[r2SCAN+D3] rock-salt GdAs (remark: in its own antiferromagnetic order): total magnetic moment = 0.00 μB/formula unit
[r2SCAN] ScF3 in P4/mbm: net magnetic moment per formula unit = 0.00 μB
[r2SCANh] BiCu16Al15Se16S16 in C2: net moment = 0.00 μB per formula unit
[r2SCAN+rVV10] Ru11IrO48 in C2 (remark: the magnetic order is undecided): magnetic moment per formula unit = 1.00 μB